At the r²SCAN level, Y$_{2}$Mg$_{2}$Ru intermetallic (I4/mmm) shows a relative increase in electrical resistivity with temperature at 300 K of 0.36 % per K, a resistivity ρ at T = 77 K of 1.9 μΩ-cm, a 8 nm wire resistivity at 300 K along the best of three axes of 18 μΩ-cm, a 300 K current-weighted mean free path of conduction electrons of 14 nm, a τ$_{Drude}$ (300 K) of 20 fs and a carrier thermal conductivity at 300 K according to the Wiedemann–Franz law of 60 W m-1 K-1. According to r²SCAN, CaCu$_{4}$Al$_{8}$ intermetallic (I4/mmm) has a relative increase in electrical resistivity with temperature at 300 K of 0.39 % per K, a resistivity ρ at T = 77 K of 1.1 μΩ-cm, a 8 nm wire resistivity at 300 K along the best of three axes of 25 μΩ-cm, a 300 K current-weighted mean free path of conduction electrons of 20 nm, a τ$_{Drude}$ (300 K) of 23 fs and a carrier thermal conductivity at 300 K according to the Wiedemann–Franz law of 72 W m-1 K-1. At the r²SCAN level, Li$_{3}$Pb intermetallic (Fm-3m) shows a relative increase in electrical resistivity with temperature at 300 K of 0.37 % per K, a resistivity ρ at T = 77 K of 2.6 μΩ-cm, a 8 nm wire resistivity at 300 K along the best of three axes of 31 μΩ-cm, a 300 K current-weighted mean free path of conduction electrons of 9.0 nm, a τ$_{Drude}$ (300 K) of 9.2 fs and a carrier thermal conductivity at 300 K according to the Wiedemann–Franz law of 47 W m-1 K-1. At the r²SCAN level, lithium yttrium copper phosphide (LiYCu$_{2}$P$_{2}$) (P-3m1) shows a relative increase in electrical resistivity with temperature at 300 K of 0.37 % per K, a resistivity ρ at T = 77 K of 6.0 μΩ-cm, a 8 nm wire resistivity at 300 K along the best of three axes of 160 μΩ-cm, a 300 K current-weighted mean free path of conduction electrons of 25 nm, a τ$_{Drude}$ (300 K) of 37 fs and a carrier thermal conductivity at 300 K according to the Wiedemann–Franz law of 18 W m-1 K-1. At the PBEsol + spin-orbit coupling level, B2Ir2Zn (I4/mmm) shows a relative increase in electrical resistivity with temperature at 300 K of 0.40 % per K, a resistivity ρ at T = 77 K of 2.4 μΩ-cm, a 8 nm wire resistivity at 300 K along the best of three axes of 33 μΩ-cm, a 300 K current-weighted mean free path of conduction electrons of 31 nm, a τ$_{Drude}$ (300 K) of 55 fs and a carrier thermal conductivity at 300 K according to the Wiedemann–Franz law of 50 W m-1 K-1.